Calculated properties

Hf6O [R-3] by derived from r2SCAN and from the RPA on formation and cohesion (on r2SCAN's orbitals) => absolute deviation of the functional's formation energy E_f from the RPA value 0.027 eV per atom